DFT results

chalcopyrite silver gallium disulfide (space group I4̄2d)
functional: r²SCAN
high-frequency dielectric constant ε∞ (r2SCAN): 6.24
expt.: electronic permittivity = 5.7 (chalcopyrite)

triclinic C₆H₅O₄N₃ (space group P1̄)
functional: r²SCAN
high-frequency dielectric constant ε∞ (r2SCAN): 3.19

melilite-type dibarium magnesium disilicate
functional: r²SCAN
high-frequency dielectric constant ε∞ (r2SCAN): 2.82

orthorhombic TaCu₂KSe₄ (space group Ama2)
functional: r²SCAN
high-frequency dielectric constant ε∞ (r2SCAN): 5.57